Simulation summary

Formula  Space group  Method  Remark  Result
MgNbFeIr  F-43m, No. 216  r2SCAN  -  cell volume (16 atoms) 241.4 Å³
SrCa2Zn  Pnma  r2SCAN  -  unit cell volume (16 atoms) 596.0 Å³
rocksalt NaCl  -  r2SCAN  -  conventional cell volume 176.2 Å³; number of formula units Z 4; volume per atom 22.03 Å³
ilmenite NaBiO₃  -  PBEsol  -  unit cell volume (hexagonal axes) 435.6 Å³; number of formula units Z 6
GeO2  Pa-3  PBE  -  unit cell volume 108.3 Å³; number of formula units Z 4
Ag₃AsO₄  P-43n, No. 218  PET-OMAD-S (machine-learned potential)  -  unit-cell volume (Z = 2) 227.6 Å³
Janus PtSeS  P3m1, No. 156  vdW-DF3-opt2  -  unit-cell volume 57.12 Å³; number of atoms in the cell 3
Sr₃ZnO₄  Cmmm, No. 65  rigid-ion Morse (force field)  doubtful: it relaxed to a cell whose proportions differ from the given one's by over 8%  unit cell volume (16 atoms) 243.6 Å³
BaMoPO₆  P312, No. 149  HSE06  not the ground state  cell volume V 122.1 Å³; number of atoms in the cell 9
TiCo₄Pt  F-43m, No. 216  PBEsol  -  cell volume V (Z = 4) 286.2 Å³
half-Heusler HfCoSb  F-43m  LDA  -  volume of the unit cell 209.8 Å³; number of formula units Z 4; volume per atom 17.48 Å³
ZrGe₂O₆  P-31m, No. 162  r2SCAN  -  unit cell volume 94.32 Å³; number of formula units Z 1
BaCuZn₃  I4mm, No. 107  PBEsol  -  conventional cell volume 201.6 Å³; number of atoms in the cell 10; volume per atom 20.16 Å³
KNaO  F-43m, No. 216  PBE+D3(BJ)  -  volume of the unit cell (12 atoms) 217.8 Å³; volume per atom 18.15 Å³
Pt₃P₇  Pca2₁, No. 29  r2SCAN+rVV10  -  cell volume V (80 atoms) 1299 Å³; volume per atom 16.24 Å³
SrCaBeP₂  Cmc2₁, No. 36  r2SCAN  -  unit cell volume 439.5 Å³; number of formula units Z 4; volume per atom 21.97 Å³